DFT results

| formula | symmetry | system | functional | remark | result |
|---|---|---|---|---|---|
| tetragonal MgV<sub>4</sub>Ir<sub>5</sub> | P4/mmm, tetragonal | Ir-193 Moessbauer spectrometry | r2SCAN | - | site-averaged isomer shift δ<sub>IS</sub> (rel. to Ir metal) 1.18 mm/s |
| monoclinic Mn<sub>3</sub>Ga<sub>2</sub>O<sub>8</sub> | C2/m, monoclinic | at 600 kelvin | r2SCAN+U | - | ω at 50% κ<sub>ph</sub> accumulation (100 nm grains) 89 cm-1; ω at 90% κ<sub>ph</sub> accumulation (100 nm grains) 352 cm-1 |
| orthorhombic CuInZrSeS<sub>2</sub> | Cmcm, orthorhombic | negative charge carriers (e⁻) | HSE06+SOC | - | thermoelectric power at 900 K and a carrier density of 1e+18 cm⁻³ -612 μV K⁻¹; thermoelectric power at 900 K and a carrier density of 1e+19 cm⁻³ -541 μV K⁻¹; thermoelectric power at 900 K and a carrier density of 1e+20 cm⁻³ -344 μV K⁻¹; thermoelectric power at 900 K and a carrier density of 1e+21 cm⁻³ -149 μV K⁻¹ |
| tetragonal La<sub>2</sub>Ir<sub>3</sub>PdAl<sub>4</sub> | P-4m2, tetragonal | - | r2SCAN | - | EFG V<sub>zz</sub> (La) 3.67 ×10²¹ V/m²; La-site field-gradient asymmetry parameter 0.70; absolute value of eQV_zz/h at the lanthanum nucleus 18.3 MHz; maximum lanthanum nuclear quadrupole resonance (NQR) frequency 3.71 MHz; EFG V<sub>zz</sub> (Pd) 10.3 ×10²¹ V/m²; Pd-site field-gradient asymmetry parameter 0.00 |
| monoclinic Mn(SO<sub>4</sub>)F | C2/c, monoclinic | - | r2SCAN+U | - | electron effective mass along [10−1] 0.29 mₑ; electron effective mass along [101] 1.4 mₑ; electron effective mass along the b axis 29 mₑ |
| rhombohedral Mn<sub>2</sub>Nb<sub>5</sub> | R-3m, rhombohedral | - | r2SCAN | - | lowest zone-center optical phonon frequency (negative if imaginary) 143.4 cm-1 |
| hexagonal Zr<sub>2</sub>Mo<sub>3</sub>Ir | P6<sub>3</sub>/mmc, hexagonal | - | r2SCAN | - | unscreened Drude plasma energy 4.15 eV; position of the lowest plasmon resonance 20.59 eV; Q<sub>LSP</sub> (−ε′/ε″) at 633 nm 0.01; solar energy absorption of an opaque layer 37 %; luminous transmittance T<sub>lum</sub> for a 10 nm thin film 15 %; energy width ΔE of the hyperbolic window 0.00 eV |
| Zr2RuPdBi2 | I-42d | - | r2SCAN | - | rms displacement of Bi along c at 298 K 0.070 Å; square root of the mean-square displacement (MSD) of Bi along an axis normal to c at 298 K 0.071 Å |
| trigonal KTlTiF<sub>6</sub> | P312, trigonal | - | r2SCAN shifted to the HSE06 gap | - | refractive index at 589 nm (E ⊥ c) 1.59; index of refraction for c-polarized light (589 nm) 1.58 |
| monoclinic Pt<sub>5</sub>Bi<sub>8</sub>I<sub>3</sub> | C2/m, monoclinic | - | r2SCAN+rVV10 | - | calculated electronic band gap 0.00 eV |
| Sr3Pd3Ga2 | Pnma | - | r2SCAN | - | EFG V<sub>zz</sub> (Ga) 4.24 ×10²¹ V/m²; Ga-site field-gradient asymmetry parameter 0.90; absolute value of eQV_zz/h at the gallium nucleus 17.5 MHz; maximum gallium nuclear quadrupole resonance (NQR) frequency 9.88 MHz |
| trigonal ZnN<sub>2</sub>F<sub>2</sub> | P-3m1, trigonal | - | r2SCAN+rVV10 | - | CBM effective mass 0.80 mₑ |
| tetragonal CsGdS<sub>4</sub> | P4/nbm, tetragonal | - | r2SCAN+rVV10 | - | absolute value of eQV_zz/h at the gadolinium nucleus 116 MHz; maximum gadolinium nuclear quadrupole resonance (NQR) frequency 58.0 MHz; EFG V<sub>zz</sub> (S) 25.7 ×10²¹ V/m²; S-site field-gradient asymmetry parameter 0.05; absolute value of eQV_zz/h at the sulfur nucleus 43.1 MHz; maximum sulfur nuclear quadrupole resonance (NQR) frequency 21.5 MHz |
| K2NiF4-type Ca<sub>2</sub>SiO<sub>4</sub> | I4/mmm, tetragonal | - | HSE06 | - | calculated direct band gap 6.95 eV; calculated E<sub>g</sub> (with SOC) 6.12 eV |
| MgCuP | P4/nmm | - | r2SCAN | - | m<sub>n</sub>* parallel to the (001) plane 0.43 mₑ; m<sub>e</sub>* along c 0.69 mₑ |
| RbCoNbSe3 | P21/m | - | r2SCAN | - | shortest Co–Se bond length 2.37 Å; shortest Nb–Se bond length 2.54 Å; shortest Rb–Se bond length 3.36 Å |
| monoclinic SrY<sub>2</sub>F<sub>8</sub> | C2/m, monoclinic | - | r2SCAN | has imaginary modes; without LO-TO splitting | highest Γ-point phonon frequency 458 cm-1 |
| orthorhombic TlBa<sub>2</sub>Cu<sub>2</sub>CmO<sub>7</sub> | Pmm2, orthorhombic | - | r2SCAN+U | - | energy above the ground-state hull 0.0 meV/atom; crystallographic density D<sub>x</sub> 8.36 g/cm3; net magnetisation 0.00 μB per formula unit; formation energy per atom including spin-orbit coupling -2.063 eV/atom |
| monoclinic Y<sub>3</sub>MnTe | P2<sub>1</sub>/m, monoclinic | - | r2SCAN+rVV10 | - | avg. Bader vol. (Y) 22.0 Å^3; avg. Bader vol. (Mn) 29.9 Å^3; avg. Bader vol. (Te) 39.6 Å^3 |
| triclinic Sr<sub>3</sub>Ge<sub>2</sub>B<sub>6</sub>O<sub>16</sub> | P-1, triclinic | antisite Ge on the B sublattice, 2i site at (0.27, 0.74, 0.3), under the growth conditions most favorable for the defect | r2SCAN with HSE06 band edges | - | charge-state +1 formation energy (E<sub>F</sub> at the VB maximum) -2.25 eV; charge-state 0 formation energy (E<sub>F</sub> at the VB maximum) 2.34 eV; charge-state -1 formation energy (E<sub>F</sub> at the VB maximum) 5.94 eV |
| tetragonal Y<sub>4</sub>ScPd<sub>2</sub>Cd | I4/mcm, tetragonal | - | r2SCAN | - | enthalpy of formation -0.55 eV/atom |
| triclinic C<sub>28</sub>H<sub>36</sub>S<sub>2</sub> | P-1, triclinic | - | r2SCAN+rVV10 | - | V/N 8.4 A^3/atom |
| orthorhombic Au<sub>3</sub>Cu<sub>5</sub> | Cmmm, orthorhombic | - | EAM (force field) | - | V/N 13.9 A^3/atom |
| Sc3Ag4 | I4/mmm | (001) surface, ending in Sc over Ag, Ag, Sc and Ag | r2SCAN | - | work function φ 3.17 eV |